DFT results

formula	symmetry	theory	result
rhombohedral Zr2B2C	R-3m, #166	r²SCAN	volume of the unit cell (hexagonal axes, Z = 3) 171.3 Å³
CsH2N	Cm	HISS+SOC	volume of the unit cell 152.5 Å³; number of formula units Z 2
cubic La4C9	I-43d, #220	r2SCAN+rVV10	volume of the unit cell 813.3 Å³; number of formula units Z 4
orthorhombic zinc selenite	Pnma, #62	HSE	volume of the unit cell (20 atoms) 231.6 Å³